Calculations on ZrMn6GaGe5 [P-6m2] with DFT-PBEsol yield a formation energy of -0.36 eV per atom.